| formula | space group | case | functional | relative volume change [%] |
|---|---|---|---|---|
| CsRbInGaO4 | I-4 | at 9 GPa | DFT-r2SCAN | -12.36 |
| 1T-vanadium disulfide | - | at 6 GPa | r2SCAN+D3(BJ) | -9.193 |
| Sc₆O | P3̄1m, #162 | at 1 GPa | DFT-r2SCAN | -1.382 |
| Sc2C3N6 | R-3c | at 2.5 GPa | DFT-HSE06 | -3.273 |
| TiMoSi₂C₄ | P3m1, #156 | at 4 GPa | DFT-r2SCAN | -1.858 |
| Pb₃SnS₄ | R3̄m, #166 | at 2 GPa | DFT-r2SCAN | -3.200 |
| SrMoPO₂ | P4/mmm, #123 | at 4 GPa | DFT-r2SCAN | -2.564 |
| PbZn4Te5 | R-3m | at 2 GPa | DFT-r2SCAN | -3.239 |
| InGa₂AlO₆ | R3̄, #148 | at 10 GPa | DFT-r2SCAN | -4.752 |
| NbMo₇ | P4/mmm, #123 | at 10 GPa | DFT-r2SCAN | -3.502 |